Ru$_{2}$Cu$_{3}$PtAl$_{6}$ in P4/mmm, no. 123
functional: HISS
unit cell volume (12 atoms): 159.7 Å³
volume per atom: 13.31 Å³

InGaNAs in R3m, no. 160
functional: PBEsol
unit cell volume (hexagonal axes, 24 atoms): 453.8 Å³

K2GaScO4 in P2/m
functional: HSE06
unit cell volume (Z = 1): 103.2 Å³

Cs$_{2}$AgSbCl$_{6}$ double perovskite in Fm$\bar{3}$m, no. 225
functional: vdW-DF3-opt2
volume of the conventional unit cell: 1199 Å³
number of atoms in the cell: 40

TaPt2Ni in I4/mmm
functional: r2SCAN
cell volume V (8 atoms): 115.8 Å³

LaAgF$_{4}$ in P4/mmm, no. 123
functional: PBEsol
cell volume (6 atoms): 93.50 Å³
volume per atom: 15.58 Å³

La$_{4}$Pd$_{12}$Pt in Im$\bar{3}$m, no. 229
functional: r2SCAN
volume of the unit cell: 644.3 Å³
number of atoms in the cell: 34

MnCoPt$_{4}$Al$_{2}$ in R$\bar{3}$m, no. 166
functional: PET-OMat-S (machine-learned potential)
unit-cell volume (hexagonal axes): 346.9 Å³
number of atoms in the cell: 24

Cu$_{2}$GaAlO$_{4}$ in P$\bar{3}$m1, no. 164
functional: PBEsol
unit cell volume: 83.36 Å³
number of atoms in the cell: 8

C10H12N2O4 in P-1
functional: rVV10
volume of the unit cell (Z = 1): 241.5 Å³

InB$_{4}$P$_{2}$As$_{3}$ in Imm2, no. 44
functional: PBEsol
cell volume V (Z = 2): 294.2 Å³

RbSbP$_{2}$ in Fd$\bar{3}$m, no. 227
functional: PBE
unit-cell volume (32 atoms): 1515 Å³

CuGaSe$_{2}$ in P4/mmm, no. 123
functional: PET-OMat-S (machine-learned potential)
volume of the unit cell: 74.97 Å³
number of atoms in the cell: 4
volume per atom: 18.74 Å³

Al5MoO9 in P-3
functional: r2SCAN
unit cell volume (Z = 2): 267.3 Å³
volume per atom: 8.910 Å³

La$_{2}$FeGaO$_{6}$ in R32, no. 155
functional: HSE06
unit cell volume (hexagonal axes, Z = 6): 714.6 Å³

SnHgSTe in R3m, no. 160
functional: PBEsol
unit cell volume (hexagonal axes): 399.4 Å³
number of formula units Z: 3

TaCo$_{6}$Al$_{5}$ in Cmmm, no. 65
functional: PBEsol
cell volume V: 283.2 Å³
number of formula units Z: 2
volume per atom: 11.80 Å³

KGeF2Cl in P21/m
functional: SevenNet-0+D3(BJ) (machine-learned potential)
unit cell volume (Z = 2): 216.4 Å³

γ-SnF$_{2}$ in P4$_{1}$2$_{1}$2, no. 92
functional: PBEsol
unit-cell volume (Z = 4): 208.6 Å³
volume per atom: 17.38 Å³

Sr6GaGe in R-3
functional: r2SCAN
unit-cell volume (hexagonal axes): 1156 Å³
number of formula units Z: 3

CdCN$_{2}$ in I$\bar{4}$2d, no. 122
functional: PET-OMAD-S+D3(BJ) (machine-learned potential)
remark: doubtful: it relaxed to a cell whose proportions differ from the given one's by over 8%
unit cell volume: 507.6 Å³
number of atoms in the cell: 32

PbCaS$_{2}$ in R$\bar{3}$m, no. 166
functional: r2SCAN-L
cell volume V (hexagonal axes, 12 atoms): 298.3 Å³
volume per atom: 24.85 Å³

V$_{2}$RhNi in P4/mmm, no. 123
functional: HSE06
unit-cell volume: 49.81 Å³
number of atoms in the cell: 4

Pa2CoC2 in I4/mmm
functional: r2SCAN
conventional cell volume (10 atoms): 154.3 Å³
volume per atom: 15.43 Å³